Calculated properties

r²SCAN+U run on magnesium zirconium oxide Mg₂ZrO₄ (space group P4₁22) finished: calculated band-gap energy = 5.1 eV
B3LYP run on Al2PSb (space group P-4m2), +2% biaxial strain in the (110) plane, other dimensions held finished: calculated lowest direct bandgap = 1.841 eV
r2SCAN run on strontium nickel palladium phosphide Sr₂NiPdP₂ (space group P6̄m2) finished: hydrostatic bulk modulus = 79.8 GPa
r2SCAN run on Y3AuC2 (space group P63/mmc) finished: Y 4d orbital occupancy per atom = 1.9, Au 5d orbital occupancy per atom = 9.7, DOS-weighted average of E − E_F over occupied Au 5d states = -4.66 eV, C 2p orbital occupancy per atom = 3.4, DOS-weighted average of E − E_F over occupied C 2p states = -1.00 eV
HSE06 + spin-orbit coupling run on In2Te5 (space group I4/m), holes finished: (S²σ/τ)_max at T = 300 K = 27 ×10¹⁰ W/(m K² s), (S²σ/τ)_max at T = 600 K = 52 ×10¹⁰ W/(m K² s), (S²σ/τ)_max at T = 900 K = 63 ×10¹⁰ W/(m K² s)
r2SCAN run on ZnO(0001)/ZrPd₃ interface finished: interfacial energy = 0.60 J/m2
r2SCAN run on scandium tungsten silicide Sc₂WSi₂ (space group P4/mbm) finished: K_0 = 141 GPa
r2SCAN run on PbBAsO₅ (space group P3₁) finished: E_above_hull = 3 meV/atom, cohesive energy of the solid = 5.05 eV atom⁻¹, ρ = 6.04 g/cc, ΔE_f with SOC = -1.741 eV atom⁻¹ [measured: PbBAsO5 (phase not stated): density 6.098 g/cm³ (single crystal, X-ray density)]
PET-OMAD-S (machine-learned potential) run on zinc indium arsenide Zn₂InAs₂ (space group I4/mmm) finished: formation energy = 0.0 eV atom⁻¹
HSE06 run on lithium plutonium oxide Li₈PuO₆ (space group R3̄) finished: calculated band-gap energy = 3.6 eV
r2SCAN run on zirconium nickel arsenide Zr₃Ni₃As₄ (space group I4̄3d) finished: E_above_hull = 14 meV/atom, cohesive energy of the solid = 5.19 eV atom⁻¹, ρ = 7.74 g/cc
r²SCAN+rVV10 run on P21/m Nb2Se3(10-1) on I23 Bi12GeO20(100) (remark: this method failed a lab check: work of separation) finished: work of separation (WoS) = 0.616 J/m2